DFT (r2SCAN) predicts that Lu2Ti2O7 [C2/m] (at 300 K) has a phononic part of the thermal conductivity of 5.8 W/m·K, a phonon thermal conductivity of the isotopically pure crystal of 5.8 W/m·K, a phonon thermal conductivity κph in grains of size 100 nm of 3.7 W/m·K, a lattice thermal diffusivity of 2.6 mm²/s, a constant-volume volumetric heat capacity ρc_v of 2.22 MJ/(m³ K) and an anharmonic phonon linewidth as a percentage of phonon frequency (weighted by heat capacity) of 2.8.
hybrid DFT (HSE06) gives LaYO2Te [I4mm] a ΔEf of -3.20 eV per atom.